Within r2SCAN meta-GGA, VRu3 [P63/mmc] is found to have a net moment of 0.31 μB/formula unit.
Within DFT (PBE), hexagonal NaNbO₂ [P6₃/mmc, #194] is found to have a total magnetic moment per formula unit of 0.00 μB.
Within HSE06 hybrid DFT, cubic perovskite calcium manganite (remark: not the ground state) is found to have a magnetic moment per formula unit of 3.0 μB.
trigonal RbCrTeO₆ [P312, #149] was studied in r2SCAN meta-GGA, where its net magnetic moment equals 0.00 μB/formula unit.
tetragonal LaCo₂SiB [I4mm, #107] was studied in r2SCAN meta-GGA, where its magnetic moment equals 0.00 μB per formula unit.
Within r2SCAN meta-GGA, hexagonal YbZnGa [P6₃/mmc, #194] is found to have a net magnetic moment of 0.00 μB/formula unit.
Within r2SCAN+rVV10, Cs2HgTe [Fm-3m] is found to have a net moment per formula unit of 0.00 μB.
Bi2HgTiO6 [R3] was studied in r2SCAN+rVV10, where its net moment equals 0.00 μB per formula unit.